Compound, Symmetry, Method, Result
Cl13 P1 Re2, P21/m, r2SCAN+rVV10, gain of a spin spiral over the lowest collinear order 0.0 meV per magnetic atom; angle from collinear of the spiral's nearest spins that turn 0.00 °; twist of the spin spiral 0 ° per nm
NaFeGa4O8, Pm, r2SCAN+U, gain of a spin spiral over the lowest collinear order 3.7 meV per magnetic atom; period of the spin spiral 8 Å; angle from collinear of the spiral's nearest spins that turn 46 °; twist of the spin spiral 443 ° per nm
Fe1 O3 Rh1, R3c, r2SCAN+U, gain of a spin spiral over the lowest collinear order 0.0 meV per magnetic atom; share of a twist's cost that competing couplings take away 5 %; angle from collinear of the spiral's nearest spins that turn 0.00 °; twist of the spin spiral 0 ° per nm
Cu1 F5 Mo1, C2/c, r2SCAN+U, gain of a spin spiral over the lowest collinear order 4.6 meV per magnetic atom; twist of the spin spiral 370 ° per nm; period of the spin spiral 10 Å; angle from collinear of the spiral's nearest spins that turn 34 °
Co4 Fe2 Si6 Y3, C2/m, r2SCAN, gain of a spin spiral over the lowest collinear order 0.0 meV per magnetic atom; twist of the spin spiral 0 ° per nm; angle from collinear of the spiral's nearest spins that turn 0.00 °